First-principles data

Formula & Symmetry & System & Theory & Remark & Result \\
\hline
AsB$_2$InSb$_2$ & P3m1, trigonal & - & GGA-PBEsol & - & softest optical mode frequency at q = 0 (negative if unstable) 22.18 cm^-1 \\
Ge$_2$LaNi$_9$ & I4$_1$/amd, tetragonal & - & r²SCAN & - & electric field gradient (EFG) V$_{zz}$ at lanthanum nuclei 4.42 ×10²¹ V/m²; asymmetry parameter of the electric field gradient at La 0.00; size of the La NMR quadrupolar coupling C$_Q$ 22.0 MHz; highest ν$_{NQR}$(La) 4.71 MHz; electric field gradient (EFG) V$_{zz}$ at germanium nuclei 6.49 ×10²¹ V/m²; asymmetry parameter of the electric field gradient at Ge 0.22 \\
VSn3Se8 & P-3m1 & -0.75% biaxial strain in the (0001) plane & rev-vdW-DF2 & - & length of lattice vector a 3.759 Å; unit cell dimension c 24.03 Å; density 5.866 g/cc; average nearest-neighbour interatomic distance 2.681 Å; d$_{min}$(Sn–first shell) 2.717 Å; largest Sn–ligand distance in the first coordination shell 2.719 Å \\
AgCl$_6$CoRb$_2$ & Fm$\bar{3}$m, cubic & S$_{Cl}$, 1 out of 24 & r²SCAN & doubtful: the run may have ended in a false, metastable or unconverged electronic or spin state & substitution energy 1.99 eV \\